Computed values

formula, space group, theory, result
NaBaAs, "F-43m, no. 216", DFT-r2SCAN, unit cell volume 420.3 Å³; number of formula units Z 4
Ni3SiP12, R-3, DFT-r2SCAN, cell volume V (hexagonal axes) 736.8 Å³; number of atoms in the cell 48; volume per atom 15.35 Å³